{"formula": "tetragonal LaCuP2", "sg": "I4/mmm, No. 139", "xc": "r2SCAN", "net magnetic moment [μB per formula unit]": 0.00}
{"formula": "hexagonal NaSrP", "sg": "P6_3mc, No. 186", "xc": "PBE", "magnetic moment [μB per formula unit]": 0.00}
{"formula": "BiNiO2F", "sg": "Cc", "xc": "r2SCAN", "net moment per formula unit [μB]": 0.00}
{"formula": "rhombohedral Al2SiSe", "sg": "R32, No. 155", "xc": "HSE06", "magnetic moment per formula unit [μB]": 0.00}
{"formula": "trigonal RbCoO6Cl", "sg": "P312, No. 149", "xc": "r2SCAN", "remark": "another spin order may be lower", "net magnetic moment [μB per formula unit]": 1.00}
{"formula": "monoclinic BaCu2(AsO4)2", "sg": "P2_1/c, No. 14", "xc": "r2SCAN", "net moment [μB/formula unit]": 0.00}
{"formula": "L12 FePd3", "sg": "Pm-3m", "xc": "LDA", "total spin moment [μB/formula unit]": 4.19}
{"formula": "SnW2O8", "sg": "P2/c", "xc": "HSE06", "magnetic moment per formula unit [μB]": 0.00}
{"formula": "BeCe2As2Te", "sg": "P-6m2", "xc": "HSE06", "remark": "another spin order may be lower", "magnetic moment [μB per formula unit]": 2.00}
{"formula": "Co4Ni3Ga", "sg": "I4/mmm", "xc": "MS1", "remark": "another spin order may be lower", "net magnetic moment per formula unit [μB]": 8.43}
{"formula": "orthorhombic RbSb", "sg": "P2_12_12_1, No. 19", "xc": "r2SCAN+rVV10", "magnetic moment [μB/formula unit]": 0.00}
{"formula": "TiV3O8", "sg": "P2/m", "xc": "PBEsol", "remark": "another spin order may be lower", "total spin moment [μB/formula unit]": 3.00}
{"formula": "tetragonal Mg14CoCrO16", "sg": "P4/mmm, No. 123", "xc": "r2SCAN+U", "magnetic moment [μB per formula unit]": 5.91}
{"formula": "monoclinic MnV2O6", "sg": "C2, No. 5", "xc": "r2SCAN", "total magnetic moment per formula unit [μB]": 0.00}
{"formula": "monoclinic CsAg3Se2", "sg": "C2/m, No. 12", "xc": "r2SCAN+rVV10", "magnetic moment per formula unit [μB]": 0.00}
{"formula": "tetragonal BaMnSb2", "sg": "I4/mmm, No. 139", "xc": "PBEsol", "remark": "not the ground state", "total magnetic moment [μB/formula unit]": 3.64}
{"formula": "orthorhombic Sr3MgPbSn", "sg": "Pmc2_1, No. 26", "xc": "HSE06", "magnetic moment [μB/formula unit]": 0.00}
{"formula": "hexagonal Hf2Cr3Si", "sg": "P6_3/mmc, No. 194", "xc": "r2SCAN", "magnetic moment [μB per formula unit]": 0.00}
{"formula": "LuCuO2", "sg": "R-3m", "xc": "r2SCAN+rVV10", "magnetic moment [μB/formula unit]": 0.00}
{"formula": "tetragonal CoRuAl", "sg": "I4mm, No. 107", "xc": "AM05+SOC", "remark": "another spin order may be lower", "magnetic moment per formula unit [μB]": 2.03}
{"formula": "TiTe", "sg": "Pnma", "xc": "r2SCAN", "total spin moment per formula unit [μB]": 0.00}
{"formula": "triclinic Ag2BiCuF8", "sg": "P-1, No. 2", "xc": "r2SCAN", "magnetic moment [μB/formula unit]": 0.00}
{"formula": "monoclinic Na3CoGeO5", "sg": "P2_1, No. 4", "xc": "r2SCAN+U", "total magnetic moment [μB/formula unit]": 0.00}
{"formula": "BaSrHf2N4", "sg": "R-3m", "xc": "r2SCAN", "total magnetic moment per formula unit [μB]": 0.00}